Crystal, Space group, Case, Theory, Remark, Result
In3SbTe2, Immm, -, r2SCAN+SOC, -, density of states within about 0.2 eV of the Fermi energy 0.279 states/eV per atom
D8m V5Si3, -, -, optB86b-vdW, -, spin magnetic moment μS on the vanadium atom 0.00 Bohr magnetons
omega-phase Ti, -, +1% strain applied along the [0001] axis, optB88-vdW, -, mean carrier speed at the Fermi energy 2.250 10⁵ m/s
MnCuAu2, Pmmn, -, r2SCAN, -, absolute value of the nuclear quadrupole coupling constant of copper 6.48 MHz; highest NQR transition frequency for Cu 3.29 MHz
Sc3Pd4In4, Immm, -, r2SCAN, -, real part of the dielectric function at 633 nm -7.0; absorptive part ε2 of the complex permittivity for 633 nm light 16
junction between gallium arsenide and In0.1875Al0.8125As0.5P0.5 on a (001) GaAs substrate, -, -, HSE06+SOC, -, valence-band edge of GaAs above that of In0.1875Al0.8125As0.5P0.5 0.685 eV; calculated bandgap of GaAs 1.304 eV; calculated bandgap of In0.1875Al0.8125As0.5P0.5 2.020 eV
Ta2CTeSe, P3m1, -, r2SCAN+rVV10, "metallic, and in good metals electrons carry most of the heat", bulk/shear modulus ratio 1.39; speed of sound (longitudinal) 3.59 km/s; transverse wave speed cT 2.18 km/s; average sound velocity 2.41 km/s; Debye characteristic temperature 271 K; minimum lattice thermal conductivity 0.63 W/m·K
Na2CuMgCl5, Cmc21, -, r2SCAN, -, electron m* (∥ a) 0.38 mₑ; c-axis electron effective mass 0.39 mₑ; b-axis electron effective mass 0.41 mₑ
Ca2Pt3Sb4, I4/mmm, -, r2SCAN, -, atomic volume 23.4 A^3/atom
Rb2Na(O2)4, C2/m, -, r2SCAN, -, E_f -0.75 eV atom⁻¹
Ca2RhPd3Sb4, P-4m2, -, r2SCAN, -, Sb 5p orbital occupancy per atom 3.6; centre of gravity of the occupied Sb 5p states with respect to the Fermi energy -3.60 eV
Nb2Fe5SiB2, P4/mbm, -, r2SCAN, -, principal component of the electric field gradient at the niobium site 5.94 ×10²¹ V/m²; EFG asymmetry parameter η at the Nb site 0.56; absolute value of the nuclear quadrupole coupling constant of niobium 45.9 MHz; highest NQR transition frequency for Nb 7.46 MHz; principal component of the electric field gradient at the silicon site 2.04 ×10²¹ V/m²; EFG asymmetry parameter η at the Si site 0.00
HfW2Si2C5, R3m, -, PBEsol, -, E_f 0.25 eV atom⁻¹
Y2FeAlO6, P21/c, -, r2SCAN+U, -, electron effective mass along a direction 3° from the reciprocal axis c* 12 mₑ; b-axis electron effective mass 19 mₑ; electron effective mass in a direction tilted 3 degrees from the a axis 20 mₑ
NaGaGe2O6, C2/c, 600 K, r2SCAN, -, κ_lat (a axis) 1.7 W/m·K; lattice contribution to the b-axis thermal conductivity 2.0 W/m·K; lattice thermal conductivity along [001] 2.5 W/m·K
TiTa5C6, C2/m, -, r2SCAN, -, stiffness matrix element C46 42.3 GPa
NdAu2Ge2, I4/mmm, -, r2SCAN, -, Ge 4p orbital occupancy per atom 3.1; centre of gravity of the occupied Ge 4p states with respect to the Fermi energy -3.97 eV
CuCrO4, Cmcm, -, "HSE06, on the structure from r2SCAN+U", -, ε∞ 4.37
Sr2CuTeO6 (001), I4/m, against: InP, r2SCAN+rVV10, -, depth of the valence band maximum below the vacuum level in semilocal DFT 3.31 eV; E_vac − E_CBM (semilocal DFT) 2.52 eV
Ba2FeNbO6, P63/mmc, at 600 K, r2SCAN+U, -, κ_lat (a axis) 1.9 W/m·K; lattice contribution to the b-axis thermal conductivity 1.9 W/m·K; lattice thermal conductivity along [001] 1.9 W/m·K
W2FeB2, P4/mbm, -, r2SCAN, -, density of states within about 0.2 eV of the Fermi energy 0.429 states/eV per atom; electron spin polarization in an energy window around EF 4.25 %; maximum local spin moment 2.319 Bohr magnetons
Ca3Ni7B2, R-3m, -, r2SCAN, -, average on-site IFC (Ca) 94 N/m; average on-site IFC (Ni) 143 N/m; average on-site IFC (B) 182 N/m
Ba3NiPt5, P-3m1, -, r2SCAN, -, E_f -0.72 eV atom⁻¹
Ba3Ho2Cu2PtO10, C2/m, -, r2SCAN+U, -, antiferromagnetic ordering temperature in the absence of 4f moments 7.7 K; TMF (4f moments excluded) 12 K; Weiss temperature neglecting the 4f magnetic moments -11 K; magnon band width 6.6 meV; maximum spin wave speed c_max 4.1 km/s; lowest spin-wave speed c_min 1.7 km/s
AgMg2GaTe4, I-4, -, DD-RSH-CAM with spin-orbit coupling, -, calculated band gap 2.14 eV
Cu12As4S13 tennantite, -, -, HSE06, -, calculated band gap in one spin channel 2.50 eV
TaMn3Ge2C2, P3m1, -, PBEsol, -, C13 161.8 GPa; C33 303.1 GPa; C44 121.5 GPa; maximum local spin moment 1.727 Bohr magnetons; νH 0.302; longitudinal sound velocity vl (polycrystalline) 5.923 km/s
Ag2SbGaSe4, Aem2, -, r2SCAN, -, volumetric mass density 5.372 g/cm^3; average nearest-neighbor distance 2.501 Å; unit-cell edge length a 8.425 Å; unit-cell parameter b 8.963 Å; unit cell dimension c 11.84 Å
Ta8W, I4/mmm, "neutral N interstitial, 27-atom cell, W-rich", r2SCAN+D3(BJ)-ATM, -, E_form -2.91 eV
MnPt2Zn, Pmmm, -, r2SCAN, -, maximum integrated spin magnetization within an atomic sphere 4.01 Bohr magnetons
Li3ScBr4Cl2, C2, -, r2SCAN shifted to the HSE06 gap, -, absorption threshold for vertical transitions at α = 1 μm⁻¹ 4.73 eV; calculated energy difference ΔE (absorption onset minus band gap) 0.14 eV; absorption threshold for vertical transitions at α = 10 μm⁻¹ 4.93 eV; direct absorption coefficient at 589 nm 0.00 per μm; ideal solar cell efficiency for a 0.5 μm thick absorber with direct absorption only 0.0 %
FePt3B2, Fmm2, constrained to the FeNi3B2 lattice, PET-OMat-S (machine-learned potential), without LO-TO splitting, highest phonon wavenumber at q = 0 (without LO–TO splitting) 729 cm^-1